Sr2HfIrO6 (Fm-3m); HSE06; computed E_gap 0.00 eV
MoTiAs (P-62m); r2SCAN; Im ε_inter at ħω = 3 eV 24; Im ε_inter at ħω = 5 eV 8.4
C8H24F6N2Tc (R-3); r2SCAN+rVV10; spin splitting between the valence band edges 2.74 eV; fully spin-polarised energy range at the bottom of the conduction band 1.34 eV
Ga2Al2InSb5 (P1); HSE06; computed E_gap 1.13 eV
Ti3Mo2Ru2 (R-3m), (10-11) surface; r2SCAN; surface energy per unit area 3.00 J m-2
Hf4Ca3SrO12 (Pm), antisite Hf on the Ca sublattice, site 1a at 0.48 0 0.51, in the growth that favours it most; r2SCAN with HSE06 band edges (remark: further charges may be stable); defect formation energy at the valence band maximum (q = +2) -8.14 eV; defect formation energy at the valence band maximum (q = +1) -2.77 eV; defect formation energy at the valence band maximum (q = 0) 3.04 eV
Pt4PdLa2As3 (P-4m2); r2SCAN; volume-normalised absorption cross-section of a small spherical particle in water over 400–700 nm 15 μm²/μm³; volume-normalised absorption cross-section of a small spherical particle in water over 700–1350 nm 6.4 μm²/μm³
HfSe2 (P-3m1); Boltzmann equation in r2SCAN+rVV10; ratio of coherence conductivity κ_c to total lattice thermal conductivity κ_L at 300 K (BTE with the r2SCAN functional) 0.85 %; r2SCAN Boltzmann-transport lattice thermal conductivity anisotropy (highest/lowest direction) at 300 K 5.25; worst-direction phonon thermal conductivity k_ph at 300 K (Boltzmann transport, r2SCAN) 2.16 W/mK; average relative linewidth ⟨Γ/ω⟩ at 300 K from the r2SCAN phonon Boltzmann equation 2.76 %; BTE-calculated mean phonon thermal conductivity κ_ph at 300 K using the r²SCAN functional 8.29 W/mK
AlGaSc (P-6m2); PET-OMAD-S (machine-learned potential); arithmetic mean of the Voigt and Reuss shear moduli 59.68 GPa; isotropic Young's modulus in the Voigt–Reuss–Hill (VRH) scheme 145.3 GPa; C11 170.9 GPa; C12 55.09 GPa; C13 53.46 GPa; C33 117.2 GPa
Ir4Zr3Ge2Si2 (Immm); r2SCAN; mean Bader atomic volume of zirconium 13.6 Å³; mean Bader atomic volume of iridium 20.1 Å³; mean Bader atomic volume of germanium 18.3 Å³; mean Bader atomic volume of silicon 10.2 Å³
Fe4CoAl5 (P4/mmm); r2SCAN; cell volume per atom 12.3 Å3/atom
AuNaO2(100) slab (Cmcm), 9.0 Å film; HISS; computed direct band gap 3.930 eV